First-principles data

Pbca ZnSb(100) on I4/mmm Sr3Ti2O7(001)
functional: r2SCAN+rVV10 with HSE06 band edges
band offset VBM(ZnSb) − VBM(Sr3Ti2O7): 2.12 eV

hexagonal LiO(10-10)/orthorhombic Ca2Ge(001)
functional: r2SCAN+rVV10 with HSE06 band edges
band offset VBM(LiO) − VBM(Ca2Ge): -2.62 eV
band offset CBM(LiO) − CBM(Ca2Ge): 1.05 eV

P-3m1 La2O3(0001) on P42/m La2Pd2O5(100)
functional: r2SCAN+rVV10 with HSE06 band edges
band offset VBM(La2O3) − VBM(La2Pd2O5): -0.26 eV
band offset CBM(La2O3) − CBM(La2Pd2O5): 2.16 eV

tetragonal Sr3SiO5(110)/cubic Rb2Se(111)
functional: r2SCAN+rVV10 with HSE06 band edges
band offset VBM(Sr3SiO5) − VBM(Rb2Se): -1.01 eV
band offset CBM(Sr3SiO5) − CBM(Rb2Se): 1.97 eV

cubic TiNiSn(100)/cubic Si(100)
functional: r2SCAN+rVV10 with HSE06 band edges
band offset VBM(TiNiSn) − VBM(Si): -0.140 eV
band offset CBM(TiNiSn) − CBM(Si): -0.660 eV

cubic AlP(110)/tetragonal ZnGeAs2(110), lattice match 4
functional: r2SCAN+rVV10 with dielectric-dependent hybrid r2SCAN band edges
remark: this method missed its lab check
band offset VBM(AlP) − VBM(ZnGeAs2): -1.36 eV
band offset CBM(AlP) − CBM(ZnGeAs2): 0.21 eV

tetragonal AuI(001)/tetragonal CdGeAs2(110)
functional: r2SCAN+rVV10 with HSE06 band edges
band offset VBM(AuI) − VBM(CdGeAs2): -0.301 eV
band offset CBM(AuI) − CBM(CdGeAs2): 1.35 eV

trigonal BaMg2P2(0001)/paraelectric BaAl2O4(0001)
functional: r2SCAN+rVV10 with HSE06 band edges
band offset VBM(BaMg2P2) − VBM(BaAl2O4): 3.71 eV
band offset CBM(BaMg2P2) − CBM(BaAl2O4): -0.17 eV

orthorhombic SrHfO3(010)/cubic SiGe(110), lattice match 2
functional: r2SCAN+rVV10 with HSE06 band edges
band offset VBM(SrHfO3) − VBM(SiGe): -3.52 eV
band offset CBM(SrHfO3) − CBM(SiGe): 1.22 eV

ferroelectric orthorhombic HfO2(100)/tetragonal ZrO2(001)
functional: r2SCAN+rVV10 with HSE06 band edges
band offset VBM(HfO2) − VBM(ZrO2): 0.25 eV
band offset CBM(HfO2) − CBM(ZrO2): 0.59 eV

tetragonal CdSnAs2(100)/cubic AlSb(100), lattice match 2
functional: HSE06
remark: not checked against measurements
band offset VBM(CdSnAs2) − VBM(AlSb): -0.10 eV
band offset CBM(CdSnAs2) − CBM(AlSb): -1.46 eV

Fmmm Cs2P3(001) on Pm-3m CsCl(110)
functional: r2SCAN+rVV10 with HSE06 band edges
band offset VBM(Cs2P3) − VBM(CsCl): 4.54 eV
band offset CBM(Cs2P3) − CBM(CsCl): -0.662 eV

Fm-3m LiBr(100) on P-3m1 Mg3Sb2(0001)
functional: r2SCAN+rVV10 with HSE06 band edges
band offset VBM(LiBr) − VBM(Mg3Sb2): -3.65 eV
band offset CBM(LiBr) − CBM(Mg3Sb2): 1.96 eV

tetragonal CuGaTe2(110)/tetragonal CdSnAs2(110)
functional: r2SCAN+rVV10 with dielectric-dependent hybrid r2SCAN band edges
remark: not checked against measurements
band offset VBM(CuGaTe2) − VBM(CdSnAs2): 0.22 eV
band offset CBM(CuGaTe2) − CBM(CdSnAs2): 1.17 eV

tetragonal Zr3GeO8(001)/λ-LaBO3(101)
functional: r2SCAN+rVV10 with HSE06 band edges
band offset VBM(Zr3GeO8) − VBM(LaBO3): -0.212 eV
band offset CBM(Zr3GeO8) − CBM(LaBO3): -1.23 eV

cubic GaSb(110)/orthorhombic SnS(100)
functional: r2SCAN+rVV10 with HSE06 band edges
band offset VBM(GaSb) − VBM(SnS): 0.455 eV

rhombohedral RbLaO2(0001)/cubic BAs(111)B, lattice match 2
functional: r2SCAN+rVV10 with HSE06 band edges
band offset VBM(RbLaO2) − VBM(BAs): -1.01 eV
band offset CBM(RbLaO2) − CBM(BAs): 1.99 eV

trigonal SrZn2As2(0001)/InSe(0001) (P63/mmc)
functional: r2SCAN+rVV10 with HSE06 band edges
band offset VBM(SrZn2As2) − VBM(InSe): 1.28 eV
band offset CBM(SrZn2As2) − CBM(InSe): 1.24 eV

orthorhombic BaPdS2(110)/rhombohedral RbSmO2(0001)
functional: r2SCAN+rVV10 with HSE06 band edges
remark: 4f levels left out
band offset VBM(BaPdS2) − VBM(RbSmO2): -0.23 eV
band offset CBM(BaPdS2) − CBM(RbSmO2): -3.91 eV

trigonal La2O3(0001)/orthorhombic Ag3AsS4(010)
functional: r2SCAN+rVV10 with HSE06 band edges
band offset VBM(La2O3) − VBM(Ag3AsS4): -0.97 eV
band offset CBM(La2O3) − CBM(Ag3AsS4): 2.71 eV

cubic CsAu(110)/tetragonal AgAlS2(101)
functional: r2SCAN+rVV10 with HSE06 band edges
band offset VBM(CsAu) − VBM(AgAlS2): 0.33 eV
band offset CBM(CsAu) − CBM(AgAlS2): -1.79 eV

tetragonal InGaAs2(112) [zincblende (110)]/cubic CuBr(110)
functional: r2SCAN+rVV10 with dielectric-dependent hybrid r2SCAN band edges
remark: not checked against measurements
band offset VBM(InGaAs2) − VBM(CuBr): 0.91 eV
band offset CBM(InGaAs2) − CBM(CuBr): -1.18 eV

F-43m CdS(110) on P-4m2 AlGaAs2(100) [zincblende (110)], fit 3
functional: r2SCAN+rVV10
remark: this method missed its lab check
band offset VBM(CdS) − VBM(AlGaAs2): -1.09 eV
band offset CBM(CdS) − CBM(AlGaAs2): -0.94 eV

tetragonal InGaSb2(100) [zincblende (110)]/trirutile MgSb2O6(100)
functional: r2SCAN+rVV10 with HSE06 band edges
band offset VBM(InGaSb2) − VBM(MgSb2O6): 3.47 eV
band offset CBM(InGaSb2) − CBM(MgSb2O6): 0.31 eV

I-42d AgGaS2(101) on Fm-3m Na2Te(111)
functional: r2SCAN+rVV10 with HSE06 band edges
band offset VBM(AgGaS2) − VBM(Na2Te): -0.293 eV
band offset CBM(AgGaS2) − CBM(Na2Te): -0.741 eV

orthorhombic Gd3GaO6(110)/tetragonal MgF2(101)
functional: r2SCAN+rVV10 with HSE06 band edges
remark: 4f levels left out
band offset VBM(Gd3GaO6) − VBM(MgF2): 3.60 eV
band offset CBM(Gd3GaO6) − CBM(MgF2): -0.706 eV

hexagonal BN(0001)/rhombohedral RbErO2(0001)
functional: r2SCAN+rVV10 with HSE06 band edges
remark: 4f levels left out
band offset VBM(BN) − VBM(RbErO2): -4.60 eV
band offset CBM(BN) − CBM(RbErO2): -4.17 eV

cubic Ge(110)/cubic InP(100), lattice match 2
functional: r2SCAN+rVV10 with HSE06 band edges
band offset VBM(Ge) − VBM(InP): 0.990 eV
band offset CBM(Ge) − CBM(InP): 0.279 eV
measured: the interface of Ge with InP: valence band offset 0.64 eV (Ge's edge is the higher, photoemission), conduction band offset 0.04 eV (Ge's edge is the higher, (110) face, amorphous Ge on InP(110), photoemission)

cubic CdS(111)A/rhombohedral RbLaS2(0001), lattice match 2
functional: r2SCAN+rVV10 with HSE06 band edges
band offset VBM(CdS) − VBM(RbLaS2): 0.407 eV
band offset CBM(CdS) − CBM(RbLaS2): -0.911 eV

rhombohedral NaTmS2(10-14)/cubic Rb2Te(110)
functional: r2SCAN+rVV10 with HSE06 band edges
remark: 4f levels left out
band offset VBM(NaTmS2) − VBM(Rb2Te): -0.95 eV
band offset CBM(NaTmS2) − CBM(Rb2Te): -0.30 eV

tetragonal CuInS2(103)/tetragonal CuAlSe2(103), lattice match 4
functional: r2SCAN+rVV10
remark: not checked against measurements
band offset VBM(CuInS2) − VBM(CuAlSe2): -0.02 eV
band offset CBM(CuInS2) − CBM(CuAlSe2): -1.19 eV

I41/amd TiO2(101) on P-3m1 La2O3(0001)
functional: r2SCAN+rVV10 with HSE06 band edges
band offset VBM(TiO2) − VBM(La2O3): -0.592 eV
band offset CBM(TiO2) − CBM(La2O3): -2.27 eV